Computed values

We ran r²SCAN on NbVP8 in C2 and found that its formation energy from the elements is -0.40 eV per atom.